We ran PET-OMat-S (machine-learned potential) on alpha-magnesium sulfate and found that its conventional cell volume is 276.7 Å³ and its number of atoms in the cell is 24.

When Ag$_2$CdO$_4$ (space group I4$_1$/a) is calculated with r2SCAN, the cell volume (Z = 4) is 347.7 Å³ and the volume per atom is 12.42 Å³.